HfNiRhGa (F-43m) / r²SCAN / interband imaginary permittivity ε″ at 0.5 eV: 136 / interband imaginary permittivity ε″ at 0.75 eV: 43 / interband imaginary permittivity ε″ at 1 eV: 28 / interband imaginary permittivity ε″ at 1.25 eV: 20 / interband imaginary permittivity ε″ at 1.5 eV: 15 / interband imaginary permittivity ε″ at 2 eV: 12